First-principles data

Q: What does r2SCAN give for BrLa2S5Sb [Pnma, No. 62]?
A: The formation energy is -1.6 eV/atom.

In experiments on PbCrO4 (P21/c), the formation enthalpy is -217.7 kcal/mol, or -1.573 eV/atom (298 K).
Q: What does r2SCAN+rVV10 give for PbCrO4 [I41/amd]?
A: The formation energy is -1.8 eV/atom.